According to Pollmann-Büttner model on r²SCAN+rVV10, with the ions' screening, CsCl-type TlI (space group Pm-3m) has a binding energy of the direct exciton including lattice screening of 0.0057 eV and a radius of the direct exciton with lattice screening of 36.0 angstrom.